Simulation summary

## IrLaBa₃O₆ (R-3c, no. 167)
r2SCAN with spin–orbit coupling results
remark: The holes are so heavy that they may hop rather than move in bands, which the calculation assumes
undoped carriers of each sign (900 K): 1.3e+16 per cm³

## MoTe₂ (P-6m2, no. 187)
HSE06 with spin–orbit coupling results
undoped carriers of each sign (600 K): 2.2e+15 per cm³
undoped carriers of each sign (900 K): 2.2e+17 per cm³

## AuYBaTeSe₂ (Cmcm, no. 63)
r2SCAN with spin–orbit coupling results
remark: The undoped crystal's own electrons and holes change the coefficient by 10 μV/K or more up to 10¹⁸ per cm³ at 900 K, and the second set's often at heavier doping and lower temperature too. Those values hang on the gap, and on giving electrons and holes the same relaxation time. r2SCAN usually makes a gap too narrow. HSE06 gives these bands a gap of 1.43 eV
undoped carriers of each sign (600 K): 2.1e+15 per cm³
undoped carriers of each sign (900 K): 1.4e+17 per cm³

## SnLi₂S₃ (C2/c, no. 15)
r2SCAN with spin–orbit coupling results
undoped carriers of each sign (900 K): 6.5e+15 per cm³

## Cu2BeSiSe4 (I-42m)
r2SCAN with spin–orbit coupling results
remark: The undoped crystal's own electrons and holes change the coefficient by 10 μV/K or more up to 10¹⁸ per cm³ at 900 K, and the second set's often at heavier doping and lower temperature too. Those values hang on the gap, and on giving electrons and holes the same relaxation time. r2SCAN usually makes a gap too narrow. HSE06 gives these bands a gap of 1.63 eV
undoped carriers of each sign (600 K): 5.7e+15 per cm³
undoped carriers of each sign (900 K): 3e+17 per cm³

## CdSr₂As₂ (Cmc2₁, no. 36)
r2SCAN with spin–orbit coupling results
remark: The undoped crystal's own electrons and holes change the coefficient by 10 μV/K or more up to 10¹⁸ per cm³ at 900 K, and the second set's often at heavier doping and lower temperature too. Those values hang on the gap, and on giving electrons and holes the same relaxation time. r2SCAN usually makes a gap too narrow. HSE06 gives these bands a gap of 1.19 eV
undoped carriers of each sign (600 K): 1e+15 per cm³
undoped carriers of each sign (900 K): 5.5e+16 per cm³

## Sb4Se3 (R-3m)
r2SCAN with spin–orbit coupling results
remark: The undoped crystal's own electrons and holes change the coefficient by 10 μV/K or more up to 10²⁰ per cm³ at 300 K, up to 10²⁰ at 600 K and up to 10²⁰ at 900 K, and the second set's often at heavier doping and lower temperature too. Those values, of which some even have their sign reversed, hang on the overlap, and on giving electrons and holes the same relaxation time. r2SCAN can close a real gap. HSE06 gives these bands no gap
undoped carriers of each sign (300 K): 1.3e+20 per cm³
undoped carriers of each sign (600 K): 1.5e+20 per cm³
undoped carriers of each sign (900 K): 1.9e+20 per cm³

## SnHgBa (P6₃/mmc, no. 194)
HSE06 with spin–orbit coupling results
undoped carriers of each sign (300 K): 3.6e+19 per cm³
undoped carriers of each sign (600 K): 6.2e+19 per cm³
undoped carriers of each sign (900 K): 1e+20 per cm³